Calculated properties

crystal & space group & theory & result \\
\hline
Cu3Ni2Pt & Pm & DFT-PBEsol & cell volume (Z = 1) 70.45 Å³ \\
CrGa & R-3m & DFT-r2SCAN & cell volume (hexagonal axes) 1163 Å³; number of formula units Z 39; volume per atom 14.91 Å³ \\
MoAs2 & C2/m & DFT-PBEsol & cell volume 198.6 Å³; number of formula units Z 4; volume per atom 16.55 Å³ \\
Ca4Mg5Sc & P4/mmm & MACE-MPA-0 (machine-learned potential) & cell volume (Z = 1) 293.0 Å³; volume per atom 29.30 Å³ \\
AlGaTe2 & Cm & HSE06+D3(BJ) & cell volume 695.2 Å³; number of formula units Z 6; volume per atom 28.97 Å³ \\
Zn4Te3S & P-43m & DFT-PBE & cell volume 214.9 Å³; number of atoms in the cell 8 \\
BLaN & Cmcm & DFT-r2SCAN & cell volume (Z = 4) 171.7 Å³; volume per atom 14.31 Å³ \\
layered CoLiO2 & - & r2SCAN+rVV10 & cell volume (hexagonal axes, 12 atoms) 94.32 Å³ \\